Task: estimate the B3LYP result for potassium aluminum telluride (KAlTe2) in #140.
Answer: cell volume 565.6 Å³, number of atoms in the cell 16 and volume per atom 35.35 Å³

Q: What does r2SCAN+rVV10 give for cesium potassium cadmium chloride (Cs3K3CdCl8) in #166?
A: The cell volume (hexagonal axes, Z = 3) is 1620 Å³.

Task: estimate the r2SCAN result for the Sc-Hf-Fe compound Sc2HfFe6 in #141.
Answer: cell volume 522.0 Å³, number of formula units Z 4 and volume per atom 14.50 Å³

Q: What does r2SCAN+rVV10 give for CdGaAsO in #148?
A: The cell volume (hexagonal axes, 72 atoms) is 1534 Å³.

Task: estimate the PBE result for Mn2BrCl3 in P-3m1.
Answer: cell volume 277.3 Å³ and number of atoms in the cell 12

Task: estimate the r2SCAN result for the Nb-Bi compound NbBi in #129.
Answer: cell volume 100.4 Å³, number of atoms in the cell 4 and volume per atom 25.10 Å³

Q: What does r2SCAN give for NbMo in Cmmm?
A: The cell volume (Z = 2) is 66.74 Å³.

Task: estimate the SevenNet-0 (machine-learned potential) result for Ag2ZnSiO4 in #7.
Answer: cell volume (16 atoms) 217.2 Å³